MnSi2 (space group P6422) by PET-OMat-S (machine-learned potential) => cell volume V (9 atoms) 105.3 Å³
barite-type BaCrO₄ by r²SCAN => conventional cell volume 369.6 Å³, number of formula units Z 4
pyrochlore La₂Hf₂O₇ by MS2 => unit cell volume (Z = 8) 1235 Å³
hexagonal diamond Si by r²SCAN => cell volume 80.66 Å³, number of atoms in the cell 4
GeSi5 (space group P3m1) by PBEsol => unit cell volume 122.7 Å³, number of atoms in the cell 6, volume per atom 20.45 Å³
ReMoS2Se2 (space group P3m1) by PBE+D3(BJ) => cell volume V (6 atoms) 108.5 Å³
Hf₅Pb₃B (space group P6₃/mcm, no. 193) by r²SCAN => conventional cell volume 369.7 Å³, number of formula units Z 2
HfZrN₂ (space group P321, no. 150) by r²SCAN => volume of the conventional unit cell 154.9 Å³, number of formula units Z 3
DyZnSi (space group P-6m2) by MACE-MPA-0 (machine-learned potential) => unit cell volume 59.11 Å³, number of formula units Z 1
Zr₃Au₂Zn₄ (space group C2/m, no. 12) by r²SCAN => unit cell volume (18 atoms) 312.7 Å³
Y₃IrZn₂Al₃ (space group P6̄2m, no. 189) by r²SCAN => cell volume 180.2 Å³, number of atoms in the cell 9
Ta₂MoLi (space group P4/mmm, no. 123) by HSEsol => volume of the unit cell 62.68 Å³, number of formula units Z 1
TiSiC2 (space group P3m1) by SevenNet-0 (machine-learned potential) => conventional cell volume 93.41 Å³, number of atoms in the cell 8
La₁₂Sn₃Al (space group P4/mmm, no. 123) by r²SCAN+SOC => unit-cell volume (16 atoms) 509.9 Å³, volume per atom 31.87 Å³
Hf₅MoRu₄ (space group P4/mmm, no. 123) by MS0 => unit cell volume 168.0 Å³, number of formula units Z 1, volume per atom 16.80 Å³
FeMnCdPb (space group P4mm, no. 99) by SevenNet-l3i5 (machine-learned potential) => unit cell volume (Z = 1) 73.13 Å³